First-principles data

Task: estimate the r2SCAN+rVV10 and r2SCAN result for SrCl2·6H2O (P321).
Answer: maximum longitudinal piezoelectric modulus e 0.00 C/m², maximum d33 over all directions 0.4 pC/N, highest piezoelectric d constant for shear deformation 1.7 pC/N, magnitude of the piezoelectric charge constant under hydrostatic pressure 0.0 pC/N, maximum longitudinal g coefficient 8.3 mV m/N and square of the maximum thickness-mode electromechanical coupling factor 0.0 %

Task: estimate the DFT (r2SCAN) result for CuPt-type In₀.₅Ga₀.₅P.
Answer: maximum longitudinal piezoelectric modulus e 0.10 C/m², maximum d33 over all directions 1.0 pC/N, highest piezoelectric d constant for shear deformation 1.9 pC/N, magnitude of the piezoelectric charge constant under hydrostatic pressure 0.1 pC/N, maximum longitudinal g coefficient 9.2 mV m/N and square of the maximum thickness-mode electromechanical coupling factor 0.1 %

Q: What does DFT (r2SCAN) give for 4H-silicon carbide?
A: The maximum longitudinal piezoelectric modulus e is 0.12 C/m², the maximum d33 over all directions is 0.2 pC/N, the highest piezoelectric d constant for shear deformation is 0.2 pC/N, the magnitude of the piezoelectric charge constant under hydrostatic pressure is 0.1 pC/N, the maximum longitudinal g coefficient is 2.5 mV m/N and the square of the maximum thickness-mode electromechanical coupling factor is 0.0 %.

Q: What does r2SCAN+rVV10 and r2SCAN give for hexagonal Ba₃Sr₃As₄P₂ (P6̄2m)?
A: The maximum longitudinal piezoelectric modulus e is 0.14 C/m², the maximum d33 over all directions is 3.9 pC/N, the highest piezoelectric d constant for shear deformation is 7.7 pC/N, the magnitude of the piezoelectric charge constant under hydrostatic pressure is 0.0 pC/N, the maximum longitudinal g coefficient is 42.2 mV m/N and the square of the maximum thickness-mode electromechanical coupling factor is 0.3 %.

Q: What does r2SCAN+rVV10 and r2SCAN give for monoclinic Sn(BF₄)F (Cc)?
A: The maximum longitudinal piezoelectric modulus e is 0.65 C/m², the maximum d33 over all directions is 12.5 pC/N, the highest piezoelectric d constant for shear deformation is 27.9 pC/N, the magnitude of the piezoelectric charge constant under hydrostatic pressure is 2.6 pC/N, the maximum longitudinal g coefficient is 133 mV m/N and the square of the maximum thickness-mode electromechanical coupling factor is 3.6 %.

Q: What does r2SCAN and HSE06 give for alpha-copper(II) nitrate?
A: The maximum longitudinal piezoelectric modulus e is 0.17 C/m², the maximum d33 over all directions is 4.9 pC/N, the highest piezoelectric d constant for shear deformation is 8.4 pC/N, the magnitude of the piezoelectric charge constant under hydrostatic pressure is 5.3 pC/N, the maximum longitudinal g coefficient is 132 mV m/N and the square of the maximum thickness-mode electromechanical coupling factor is 2.1 %.

Q: What does DFT (r2SCAN) give for cubic TiPtSi (F4̄3m)?
A: The maximum longitudinal piezoelectric modulus e is 0.35 C/m², the maximum d33 over all directions is 1.7 pC/N, the highest piezoelectric d constant for shear deformation is 3.0 pC/N, the magnitude of the piezoelectric charge constant under hydrostatic pressure is 0.0 pC/N, the maximum longitudinal g coefficient is 9.0 mV m/N and the square of the maximum thickness-mode electromechanical coupling factor is 0.2 %.

Q: What does DFT (r2SCAN) give for monoclinic Ba₂Ti₆O₁₁N₂ (Cm)?
A: The maximum longitudinal piezoelectric modulus e is 0.74 C/m², the maximum d33 over all directions is 3.1 pC/N, the highest piezoelectric d constant for shear deformation is 7.2 pC/N, the magnitude of the piezoelectric charge constant under hydrostatic pressure is 3.2 pC/N, the maximum longitudinal g coefficient is 9.9 mV m/N and the square of the maximum thickness-mode electromechanical coupling factor is 0.4 %.